DFT results

* bunsenite (nickel(II) oxide): r2SCAN+U cell volume V 73.20 Å³, number of atoms in the cell 8
* Zr5RhZn4 (P4/mmm): DFT (r2SCAN) volume of the conventional unit cell (10 atoms) 182.0 Å³
* Hf$_{4}$InC$_{2}$Bi (#187): DFT (LDA) cell volume 136.2 Å³, number of atoms in the cell 8
* TcMoBr$_{7}$ (#166): r2SCAN+rVV10 cell volume V (hexagonal axes) 1703 Å³, number of formula units Z 6
* Bi$_{4}$Ti$_{4}$Cd$_{3}$Mg (#38): DFT (PBEsol) unit cell volume (24 atoms) 532.9 Å³
* HgCd$_{3}$Te$_{4}$ (#160): SevenNet-0 (machine-learned potential) unit-cell volume (hexagonal axes) 877.5 Å³, number of atoms in the cell 24
* NbWS4 (P-6m2): GFN1-xTB (tight binding) cell volume V (Z = 1) 100.8 Å³
* In4PAs2Sb (Amm2): DFT (PBE) unit-cell volume 487.7 Å³, number of atoms in the cell 16
* YScPdCu (F-43m): DFT (r2SCAN) conventional cell volume (Z = 4) 309.7 Å³, volume per atom 19.36 Å³
* In$_{2}$Pd$_{3}$Ni (#164): DFT (r2SCAN) conventional cell volume (6 atoms) 95.29 Å³
* WGaN$_{3}$ (#9): DFT (r2SCAN) unit-cell volume (Z = 4) 332.0 Å³
* IrV$_{7}$ (#139): r2SCAN+SOC unit cell volume (16 atoms) 211.1 Å³, volume per atom 13.20 Å³
* Hf3NbCN3 (I4mm): DFT (r2SCAN) cell volume V (16 atoms) 186.0 Å³
* Al$_{4}$Gd$_{3}$Si$_{2}$O$_{4}$N$_{7}$ (#100): r2SCAN+rVV10 unit cell volume 494.8 Å³, number of formula units Z 2
* Ga$_{3}$InB$_{2}$As$_{6}$ (#156): DFT (PBEsol) cell volume V (12 atoms) 244.5 Å³, volume per atom 20.38 Å³
* Zr$_{7}$HfO$_{16}$ (#119): DFT (r2SCAN) cell volume V 541.0 Å³, number of atoms in the cell 48
* Tl$_{2}$Te$_{3}$ (dithallium tritelluride) (#71): r2SCAN+rVV10 unit cell volume (Z = 2) 340.1 Å³, volume per atom 34.01 Å³
* HfMoSe3Te (P3m1): vdW-DF-cx conventional cell volume (6 atoms) 139.4 Å³
* sinoite (disilicon dinitride oxide): r2SCAN+rVV10 cell volume 235.2 Å³, number of formula units Z 4
* NaMnAs (P4/nmm): DFT (PBEsol) cell volume V (Z = 2) 114.0 Å³
* Sn$_{6}$Se$_{2}$Te$_{3}$S (#5): SevenNet-l3i5 (machine-learned potential) volume of the conventional unit cell 721.7 Å³, number of formula units Z 2
* beta-manganese monoboride: DFT (PBEsol) cell volume V 64.68 Å³, number of formula units Z 4
* Al$_{3}$GaP$_{2}$Sb$_{2}$ (#160): DFT (r2SCAN) volume of the conventional unit cell (hexagonal axes) 593.6 Å³, number of formula units Z 3, volume per atom 24.73 Å³
* Ba2Ca2Ag3AuBi4 (Cm): PET-OMat-S (machine-learned potential) unit cell volume 733.8 Å³, number of atoms in the cell 24
* GaWS$_{4}$ (#12): vdW-DF3-opt2 cell volume (24 atoms) 447.6 Å³
* HfTaBa$_{2}$O$_{6}$ (#123): DFT (PBEsol) unit-cell volume (10 atoms) 138.8 Å³
* Rh$_{2}$Rb$_{3}$I$_{9}$ (#176): vdW-DF-cx unit cell volume (Z = 2) 1049 Å³
* K$_{4}$FrBr$_{5}$ (#71): DFT (r2SCAN) cell volume V 791.9 Å³, number of formula units Z 2
* WRuIr2 (Cmcm): DFT (r2SCAN) conventional cell volume (16 atoms) 228.3 Å³, volume per atom 14.27 Å³
* KEuPSe4 (P21/m): hybrid DFT (HSE06) conventional cell volume 434.4 Å³, number of formula units Z 2
* GaZn$_{3}$Ni$_{4}$Mn$_{4}$Nb$_{4}$ (#215): hybrid DFT (HSE06) unit cell volume 209.2 Å³, number of atoms in the cell 16, volume per atom 13.07 Å³
* Ca4As2ClI (R-3m): PBEsol+D3(BJ) cell volume (hexagonal axes) 630.2 Å³, number of formula units Z 3